Simulation summary

We ran PBE on LiSc2Al2Si2 (C2/m) and found that its unit cell volume is 243.3 Å³ and its number of formula units Z is 2.

When Hg3Be5S7Se (P3m1) is calculated with r2SCAN, the volume of the conventional unit cell is 298.4 Å³, the number of atoms in the cell is 16 and the volume per atom is 18.65 Å³.

When BiGaTeO6 (P312) is calculated with PBEsol, the cell volume V is 115.9 Å³ and the number of formula units Z is 1.

We ran r2SCAN+SOC on Ta2W3Ti2 (R-3m) and found that its conventional cell volume (hexagonal axes, 21 atoms) is 346.5 Å³ and its volume per atom is 16.50 Å³.